V12FeSi3 in Pmmm | r²SCAN | saturation magnetization 0.024 T | Fermi-level spin polarization -11 %
LiCe4OS6 in No. 186 | r²SCAN | saturation magnetization 0.14 T | Fermi-level spin polarization 100 %
Fe10Si in No. 12 | r²SCAN | saturation magnetization 2.31 T | Fermi-level spin polarization -32 %
Ni5Cu2Al in No. 139 | r²SCAN | saturation magnetization 0.23 T | Fermi-level spin polarization -29 %
Ti4VMn5 in No. 123 | r²SCAN | saturation magnetization 0.32 T | Fermi-level spin polarization -64 %
Y3Fe2 in P4/mbm | r²SCAN | saturation magnetization 0.30 T | Fermi-level spin polarization -57 %
Fe5Zn4 in No. 139 | r²SCAN | saturation magnetization 1.34 T | Fermi-level spin polarization -42 %
CrMnRhSi in No. 216 | r²SCAN | saturation magnetization 0.46 T | Fermi-level spin polarization 90 %